r2SCAN+rVV10 run on MgGeP2 (001) (I-42d)/MgGeAs2 (001) (I-42d) interface, fit 4 finished: work of separation = 2.49 J/m², minimum distance across the interface = 2.34 Å
r2SCAN+rVV10 run on Ama2 Sr2SnS4(100) on Cmcm NaAlF4(010) finished: work of separation = 0.475 J/m², minimum interfacial distance = 2.46 Å, interfacial dipole = 0.266 eV
r2SCAN+rVV10 run on CdS (10-10) (P6_3mc)/LaSb5O12 (10-11) (R-3m) interface finished: work of separation = 0.639 J/m², minimum interfacial distance = 1.64 Å, interfacial dipole = -0.210 eV
r2SCAN+rVV10 run on ZrS2 (0001) (P-3m1)/Ba4Ta2O9 (0001) (P6_3/m) interface finished: work of separation = 0.32 J/m², minimum interfacial distance = 3.27 Å, interfacial dipole = 2.25 eV
r2SCAN+rVV10 run on BAs (110) (F-43m)/MgTa2O6 (101) (P4_2/mnm) interface finished: work of separation = 1.21 J/m², minimum interfacial distance = 1.46 Å, interfacial dipole = 1.42 eV
r2SCAN+rVV10 run on RbLaO2 (10-11) (R-3m)/CaBr2 (100) (Pnnm) interface, fit 3 finished: work of separation = 0.657 J/m², minimum interfacial distance = 2.10 Å, interfacial dipole = -2.76 eV
r2SCAN+rVV10 run on TiAl3 (101) (I4/mmm)/NbO2 (101) (I4_1/a) interface (remark: this method failed a lab check: work of separation) finished: work of separation = 2.38 J/m²
r2SCAN+rVV10 run on InSe (0001) (R3m)/AlInN2 (110) (Pmc2_1) [wurtzite (10-10)] interface finished: work of separation = 0.42 J/m², minimum interfacial distance = 2.89 Å, interfacial dipole = -0.31 eV
r2SCAN+rVV10 run on Fm-3m LiCl(100) on P-3m1 HfS2(0001) finished: work of separation = 0.211 J/m², minimum interfacial distance = 3.33 Å, interfacial dipole = -0.0310 eV
r2SCAN+rVV10 run on B6P (10-11) (R-3m)/MgO (100) (Fm-3m) interface finished: work of separation = 0.49 J/m², minimum interfacial distance = 2.66 Å, interfacial dipole = 0.27 eV
r2SCAN+rVV10 run on Pt (111) (Fm-3m)/TiSi2 (001) (Fddd) interface finished: work of separation = 5.19 J/m², minimum interfacial distance = 2.34 Å, work function of Pt minus that of TiSi2 = 2.25 eV
r2SCAN+rVV10 run on FeNi (001) (P4/mmm)/MgS (100) (Fm-3m) interface (remark: this method failed a lab check: work of separation) finished: work of separation = 1.38 J/m²
r2SCAN+rVV10 run on AlN (10-10) (P6_3mc)/SnO2 (100) (P4_2/mnm) interface finished: work of separation = 2.79 J/m², minimum interfacial distance = 1.82 Å, interfacial dipole = -1.98 eV
r2SCAN+rVV10 run on Ta2C (0001) (P-3m1)/Zn2SnO4 (101) (Imma) [spinel (111)] interface (remark: this method failed a lab check: work of separation) finished: work of separation = 2.80 J/m²
r2SCAN+rVV10 run on HfO2 (001) (P4_2/nmc)/SrZrO3 (100) (Pm-3m) interface, fit 2 finished: work of separation = 1.69 J/m², minimum interfacial distance = 2.05 Å, interfacial dipole = 1.71 eV
r2SCAN+rVV10 run on P212121 Ag2SiO3(001) on Fm-3m RbCl(100) finished: work of separation = 0.589 J/m², minimum interfacial distance = 2.52 Å, interfacial dipole = 0.919 eV